Calculated properties

When a random solid solution of Pd0.5Zn0.5Cu [Pm-3m] is calculated with r²SCAN (remark: The cell didn't keep the structure that is given, since its atoms lie 0.38 Å (rms) from their sites and it was strained by 12%, so its values are those of a distorted form), the cell volume per atom is 13 Å³ per atom. When TiGeO4 [Cmmm] is calculated with r²SCAN, the cell volume per atom is 10 Å³ per atom.